With PBE, we obtain for Ni3BP [Cmcm] a calculated band gap on the k-point mesh, which may exceed the true gap (0 if below 0.1 eV) of 0.00 eV.